Calculated properties

r2SCAN+U predicts that Co7AuAs16O48 (C2/m) has a volume of the unit cell (Z = 2) of 1456 Å³ and a volume per atom of 10.11 Å³.
r2SCAN gives W6Fe7 μ phase a volume of the unit cell (hexagonal axes, Z = 3) of 516.4 Å³.
PBEsol gives MnFe2Ni4Ga (Amm2) a unit cell volume (16 atoms) of 179.1 Å³.
PBE predicts that magnesium phosphide (P-3m1) has a volume of the conventional unit cell of 101.0 Å³ and a number of formula units Z of 1.
rev-vdW-DF2 predicts that ordered Ge0.8Si0.2C (R3m) has a volume of the conventional unit cell (hexagonal axes) of 380.8 Å³ and a number of atoms in the cell of 30.
r2SCAN gives SrHgB2O5 (P-1) a volume of the unit cell of 246.1 Å³ and a number of atoms in the cell of 18.
CHGNet 0.3.0 (machine-learned potential) gives HfTiO4 (C2) a cell volume of 156.4 Å³ and a number of atoms in the cell of 12.
r2SCAN predicts that Ni5Si2P3 (Pbca) has a volume of the conventional unit cell of 982.4 Å³ and a number of atoms in the cell of 80.
PBEsol predicts that NaLiCuF6 (P-31c) has a unit cell volume (18 atoms) of 217.5 Å³.
PBE+U predicts that Eu2Pt9Ga (Cmmm) has a unit cell volume (24 atoms) of 453.1 Å³.
LDA predicts that Al2ZrO5 (Cmcm) has a volume of the unit cell of 348.2 Å³ and a number of atoms in the cell of 32.
r2SCAN gives NiAs-type barium oxide a cell volume of 82.08 Å³ and a number of atoms in the cell of 4.
r2SCAN+rVV10 gives CaZnSbH (P4/nmm) a unit cell volume (8 atoms) of 152.0 Å³ and a volume per atom of 19.00 Å³.
r2SCAN gives Ag6ZnAl2 (C2/c) a unit cell volume of 592.2 Å³ and a number of atoms in the cell of 36.
r2SCAN predicts that ordered Cd0.6Hg0.4Se (I-4m2) has a conventional cell volume (20 atoms) of 582.5 Å³.
r2SCAN+rVV10 gives A15 tantalum a volume of the conventional unit cell (8 atoms) of 146.7 Å³.
r2SCAN+rVV10 gives MgHgSeS (R3m) a unit cell volume (hexagonal axes, 12 atoms) of 307.9 Å³.
r2SCAN gives KEuTa2O6 (Fm-3m) a unit cell volume (40 atoms) of 514.8 Å³.
r2SCAN+rVV10 predicts that Cs2ScInI6 (P-3m1) has a volume of the conventional unit cell (10 atoms) of 478.3 Å³.
r2SCAN predicts that BaLa2YRu (P4/mmm) has a cell volume of 182.1 Å³ and a number of formula units Z of 1.
PBEsol gives silver aluminum sulfide (Amm2) a volume of the unit cell of 668.4 Å³ and a number of formula units Z of 8.
r2SCAN gives TaFeAs (P-62m) (remark: doubtful: it relaxed to a cell whose proportions differ from the given one's by over 8%) a unit cell volume of 129.5 Å³, a number of formula units Z of 3 and a volume per atom of 14.39 Å³.
WC predicts that CoAl2Si (P6_3/mmc) has a volume of the unit cell of 106.1 Å³ and a number of atoms in the cell of 8.
PBEsol predicts that HfTi2MoN4 (P3m1) has a unit cell volume (8 atoms) of 79.51 Å³.
LDA gives Zn6Se4TeS (C222) a volume of the conventional unit cell of 525.6 Å³ and a number of atoms in the cell of 24.
PBEsol gives Fe2Co (Fmmm) a cell volume V (Z = 4) of 131.6 Å³.
LDA gives LaMn12B6 (R-3m) a conventional cell volume (hexagonal axes) of 562.0 Å³, a number of formula units Z of 3 and a volume per atom of 9.860 Å³.
LDA predicts that Ta4Ni3 (P6/mmm) has a cell volume V of 98.32 Å³ and a number of atoms in the cell of 7.
GFN1-xTB (tight binding) predicts that fcc platinum has a unit cell volume (4 atoms) of 69.13 Å³ and a volume per atom of 17.28 Å³.
r2SCAN predicts that La2ScPt3Sn4 (P-4m2) has a conventional cell volume of 235.5 Å³ and a number of atoms in the cell of 10.
PET-OMAD-S (machine-learned potential) gives YScPt (P-62m) a unit-cell volume of 196.4 Å³, a number of atoms in the cell of 9 and a volume per atom of 21.82 Å³.
PBEsol gives YAu3Zn2 (P-3m1) a unit cell volume (Z = 1) of 107.9 Å³ and a volume per atom of 17.99 Å³.